Simulation summary

* PbZrS₃ [Pnma]: DFT (PBE) volume of the conventional unit cell 501.4 Å³, number of formula units Z 4
* Zn4Te3Se [P-43m]: HSE06+D3 cell volume 209.1 Å³, number of atoms in the cell 8, volume per atom 26.14 Å³
* TiGeO4 [I41md]: DFT (PBE) unit cell volume (24 atoms) 246.0 Å³, volume per atom 10.25 Å³
* NaSrP₃O₉ [P1̄]: r2SCAN+rVV10 unit-cell volume (28 atoms) 360.6 Å³
* YNbGe [P4/nmm]: DFT (r2SCAN) cell volume (Z = 2) 127.6 Å³
* OsRu₃Se₈ [R3̄]: DFT (PBEsol) unit cell volume (hexagonal axes, Z = 3) 624.2 Å³, volume per atom 17.34 Å³
* YTl2BiSe4 [P2/m]: SevenNet-0 (machine-learned potential) conventional cell volume 242.2 Å³, number of atoms in the cell 8
* Sm₆TaO₁₂ [R3̄]: SevenNet-l3i5 (machine-learned potential) cell volume (hexagonal axes) 848.1 Å³, number of formula units Z 3
* Hf₅TaRu₆ [Immm]: DFT (PBEsol) unit cell volume (24 atoms) 391.6 Å³, volume per atom 16.32 Å³
* BeAg₂SnTe₂S₂ [C2]: DFT (PBEsol) unit-cell volume 393.6 Å³, number of atoms in the cell 16, volume per atom 24.60 Å³
* CsTl₂Bi₂Ta₃O₁₂ [R3̄m]: DFT (r2SCAN) conventional cell volume (hexagonal axes) 1163 Å³, number of formula units Z 3
* MgZnPbVO₆ [R3]: DFT (r2SCAN) volume of the unit cell (hexagonal axes, 30 atoms) 343.1 Å³, volume per atom 11.44 Å³
* Cu2SnS3 [Cc]: MS2 cell volume V 484.3 Å³, number of atoms in the cell 24
* Cd₃AsI₃ [Pm]: r2SCAN+rVV10 unit cell volume 256.4 Å³, number of formula units Z 1
* C₅H₅F₅O₂Zn [P1̄]: r2SCAN+rVV10 unit cell volume (Z = 4) 749.5 Å³
* NpCuAsO [P4/nmm]: DFT (PBEsol) unit cell volume 119.0 Å³, number of atoms in the cell 8, volume per atom 14.87 Å³
* ZrTiGe₂ [P2/m]: LAK unit cell volume (4 atoms) 72.82 Å³
* Zr₃GeO₈ [I4̄2m]: DFT (PBE) unit cell volume (24 atoms) 269.8 Å³
* CsSrSb [P4/nmm]: DFT (PBEsol) volume of the conventional unit cell 278.1 Å³, number of formula units Z 2, volume per atom 46.34 Å³
* Ga4Al2N4SbP [Cm]: hybrid DFT (HSE06) unit cell volume (Z = 2) 350.0 Å³
* YAu3O3 [C2/m]: DFT (r2SCAN) unit cell volume 425.3 Å³, number of formula units Z 4
* Pu2Pd2In [P4/mbm]: PBEsol+D3(BJ) (remark: not the ground state) unit cell volume (Z = 2) 203.5 Å³
* B20 cobalt monogermanide: DFT (LDA) cell volume 92.68 Å³, number of atoms in the cell 8, volume per atom 11.59 Å³
* Rh5In3 [Cmmm]: DFT (r2SCAN) unit cell volume 253.4 Å³, number of atoms in the cell 16, volume per atom 15.84 Å³
* HfCuAl [P-6m2]: r2SCAN+rVV10+SOC volume of the conventional unit cell 48.34 Å³, number of atoms in the cell 3, volume per atom 16.11 Å³
* Ba₂Gd₃H₁₃ [P1]: DFT (PBE) cell volume V 223.7 Å³, number of atoms in the cell 18
* Sc7BiO4Te8 [I4mm]: DFT (PBEsol) volume of the conventional unit cell (Z = 2) 913.1 Å³, volume per atom 22.83 Å³
* Ta₃W [Pm3̄n]: r2SCAN+SOC cell volume V 142.0 Å³, number of atoms in the cell 8
* BeGePAs [Cc]: PET-OMAD-S+D3(BJ) (machine-learned potential) unit cell volume 284.6 Å³, number of atoms in the cell 16, volume per atom 17.79 Å³
* Nb2BrCl [P-6]: r2SCAN+rVV10 unit cell volume 296.6 Å³, number of formula units Z 3
* Ca₃InN₃ [P6₃/m]: DFT (r2SCAN) unit cell volume 240.6 Å³, number of atoms in the cell 14
* CsKGe₂F₆ [Pm]: SevenNet-l3i5+D3(BJ) (machine-learned potential) unit cell volume 206.5 Å³, number of atoms in the cell 10